Computed values

crystal	symmetry	functional	conventional cell volume (hexagonal axes, 12 atoms) [Å³]	volume per atom [Å³]
Ga2NP	R3m	PBE	198.2	16.51